DFT results

We ran r2SCAN meta-GGA on LiRaRhF6 (P312) and found that its Vzz at the Li nucleus is 0.011 ×10²¹ V/m², its η of the EFG at Li is 0.00, its magnitude of e²qQ/h at the Li site is 0.011 MHz, its highest-frequency Li NQR line is 0.005 MHz, its Vzz at the Ra nucleus is -33.6 ×10²¹ V/m² and its η of the EFG at Ra is 0.00. We ran r²SCAN+U on La3PuO6Cl3 (P21, monoclinic) and found that its mean La Bader volume is 18.3 Å^3, its mean Pu Bader volume is 14.0 Å^3, its mean O Bader volume is 12.5 Å^3 and its mean Cl Bader volume is 26.2 Å^3. We ran GGA-PBEsol on orthorhombic lanthanum gallium oxide (Pnma, orthorhombic) (shear strain of +3% between the [001] and [010] directions) and found that its calculated direct band gap is 3.788 eV. Experiment gives unstrained LaGaO3 (orthorhombic perovskite, Pnma) a band gap of 4.4 eV. We ran r²SCAN+rVV10 on non-crystalline Ti27.3Al7.3O65.5 (remark: a learned potential made the glass) and found that its material density is 3.749 g/cm^3, its Young's modulus (Y) is 131.752 GPa, its avg. CN of cations is 5.444, its average distance between bonded atoms is 1.922 Å and its ΔEf is -3.270 eV/atom. When Zr2Ir5Ga (Pbam, orthorhombic) is calculated with r2SCAN meta-GGA, the (ρλ)_max (worst transport axis) is 28.2 ×10⁻¹⁶ Ω m². When Ca2NiGe (R3m, rhombohedral) is calculated with r²SCAN+rVV10, the Vzz at the Ni nucleus is 4.23 ×10²¹ V/m², the η of the EFG at Ni is 0.00, the magnitude of e²qQ/h at the Ni site is 16.6 MHz, the highest-frequency Ni NQR line is 8.28 MHz, the Vzz at the Ge nucleus is 8.62 ×10²¹ V/m² and the η of the EFG at Ge is 0.00. When RbMgP3O6 (R3, rhombohedral) is calculated with r²SCAN+D3(BJ)-ATM, the mean atomic volume is 15.9 Å^3/atom. When a Te-on-Cd antisite (Te_Cd) in HgCd3Te4 (I-42m, tetragonal) (2b site (0, 0, 0.5)) is calculated with r²SCAN+rVV10 with HSE06 band edges, the zero-phonon line for electron capture in charge state +1 is 0.74 eV, the E_rel (e⁻ capture at q = +1) is 0.39 eV, the average vibrational quantum for electron capture by a centre of charge +1 is 12 meV, the HR factor S, lower limit (e⁻ capture, charge state +1) is 31.9, the classical barrier for electron capture by multiphonon emission at a center of charge +1 is 0.08 eV and the luminescence peak if a centre of charge +1 captures an electron radiatively is 0.34 eV. When Ag2CuSnTe4 (C2, monoclinic) is calculated with GGA-PBEsol, the electronic density of states near the Fermi level (within about 0.4 eV) is 0.441 states/eV per atom and the relative energy vs. I-42m ordering is -7.515 meV/atom. When KHg2ScCl8 (P-1, triclinic) is calculated with r²SCAN+rVV10, the energy above the convex hull is 54 meV/atom, the cohesive energy (E_coh) is 3.03 eV/atom, the D_calc is 3.90 g/cm^3 and the formation energy E_f calculated with spin–orbit coupling (SOC) is -1.600 eV/atom. When YRu2Al2B (P4/mmm, tetragonal) is calculated with r2SCAN meta-GGA, the mean imaginary part of the interband dielectric function from 800 to 2500 nm is 25. When LaCuSnSe3 (Cmcm, orthorhombic) is calculated with r²SCAN+rVV10, the dNN(Cu–Se) is 2.45 Å, the dNN(La–Se) is 2.98 Å and the dNN(Sn–Se) is 3.03 Å. When In2PaVO8 (Cmmm, orthorhombic) is calculated with r2SCAN meta-GGA, the dNN(V–O) is 1.87 Å, the dNN(Pa–O) is 2.09 Å and the dNN(In–O) is 2.15 Å. We ran r²SCAN+rVV10 on KErS2(10-11)/Sb2Te3(0001) and found that its interfacial work of separation is 0.228 J/m², its minimum atom–atom distance between film and substrate is 3.31 Å and its interfacial dipole energy is -0.716 eV. We ran r2SCAN meta-GGA on a pair made of H at an interstitial site and a Ti vacancy (H_i–V_Ti) in anatase (titanium(IV) oxide) (remark: the host may rearrange around v_Ti–H_i(+1)) and found that its (+/3−) transition level above the valence band is 0.99 eV. We ran r²SCAN+SOC on the (11-20) face of RhSn (P63/mmc, hexagonal) (thickness t = 7.8 Å) and found that its electronic density of states near the Fermi level (within about 0.2 eV) is 0.369 states/eV per atom. We ran r2SCAN meta-GGA on Li2NbO3 (C2/m, monoclinic) and found that its electron effective mass for density of states calculations is 3.4 m0, its CB effective density of states at 300 K is 1.6e+20 per cm³, its energy of the next conduction band above the lowest one is 0.62 eV, its effective hole mass is 2.3 m0, its hole DOS mass mdh is 2.9 m0 and its hole effective density of states (Nv) at 300 K is 1.2e+20 per cm³. When Rb2TiVS4 (Fddd, orthorhombic) is calculated with r²SCAN+rVV10, the net spin moment is 0.38 μ_B/atom. When Pt4Sn5 (P63/mmc, hexagonal) is calculated with r2SCAN meta-GGA, the dNN(Pt–Sn) is 2.65 Å and the NN Pt–Pt separation is 2.70 Å. When SrInGe (C2/m) is calculated with r2SCAN meta-GGA, the R at λ = 450 nm is 55 %, the R at λ = 550 nm is 55 %, the R at λ = 633 nm is 54 % and the R at λ = 650 nm is 53 %. When S on P's site in NaP (P212121) (site 4a at 0.15 0.18 0.12) is calculated with r²SCAN with HSE06 band edges, the zero-phonon line for electron capture in charge state +1 is 0.91 eV, the E_rel (e⁻ capture at q = +1) is 0.94 eV, the average vibrational quantum for electron capture by a centre of charge +1 is 18 meV, the HR factor S, lower limit (e⁻ capture, charge state +1) is 53.3 and the classical barrier for electron capture by multiphonon emission at a center of charge +1 is 0.00 eV. We ran r²SCAN+U+rVV10 on CrMoF7 (P-1, triclinic) and found that its D_calc is 3.89 g/cm^3 and its E_compound − E_competing phases is 12 meV/atom. We ran r²SCAN with HSE06 band edges on O vacancy in BaSb2B2O7 (R32) (site 3b at 0 0 0.5, in the growth that favours it most) (remark: further charges may be stable) and found that its formation energy for EF in the middle of the band gap is 0.23 eV. When holes in Bi3InSn2Se8 (C2/m, monoclinic) is calculated with r²SCAN + spin-orbit coupling (remark: The undoped crystal's own electrons and holes change the coefficient by 10 μV/K or more up to 10²⁰ per cm³ at 300 K, up to 10²⁰ at 600 K and up to 10²¹ at 900 K, and the second set's often at heavier doping and lower temperature too. Those values, of which some even have their sign reversed, hang on the gap, and on giving electrons and holes the same relaxation time. r2SCAN usually makes a gap too narrow. HSE06 gives these bands a gap of 0.08 eV), the Seebeck coefficient (1e+18 cm⁻³ doping, 900 K) is -55 μV K⁻¹ and the Seebeck coefficient (1e+21 cm⁻³ doping, 900 K) is 124 μV K⁻¹. When TaRh (P4/mmm) is calculated with DFT-LDA (remark: without LO-TO splitting), the highest optical phonon frequency at Γ is 205 cm-1. We ran r²SCAN+U on RaMnF5 (P212121, orthorhombic) and found that its magnitude of the Mn spin magnetic moment with spin-orbit coupling is 3.28 μB and its total spin magnetic moment with spin-orbit coupling is 4.00 μB per formula unit. When Si2GeSn (R3m) is calculated with HSE06 hybrid DFT, the calculated maximum gap around the Fermi energy is 0.557 eV and the calculated energy gap between occupied and unoccupied states is 0.557 eV. When Pd2Bi (I4/mmm, tetragonal) is calculated with r2SCAN meta-GGA, the plasma energy ħω_p is 6.72 eV, the root-mean-square Fermi velocity is 9.07 ×10⁵ m/s, the ρ0 × λ is 10.1 ×10⁻¹⁶ Ω m², the smallest intraband plasma frequency is 6.67 eV, the ωp,max is 6.81 eV and the ρλ product along the best axis is 9.79 ×10⁻¹⁶ Ω m². We ran r²SCAN+rVV10 on the (100) surface of Fe5Rh (C2/m) (17.2 Å film) and found that its electronic density of states near the Fermi level (within about 0.2 eV) is 0.508 states/eV per atom, its spin polarization near the Fermi level is -52.26 % and its largest single-site spin moment (m_max) is 3.280 μB. When Ir2P(110)/InGaN2(100) [wurtzite (11-20)] is calculated with r²SCAN+rVV10 (remark: this method failed a lab check: work of separation), the interfacial work of separation is 2.00 J/m². We ran r2SCAN meta-GGA on a RuO2 contact on BeTe(001) and found that its interface energy per unit area is -4.01 J/m². When NaRhS2 (P-3m1, trigonal) is calculated with PET-OMat-S (machine-learned potential), the lowest optical phonon frequency at Γ (imaginary shown as negative) is 116.8 cm-1.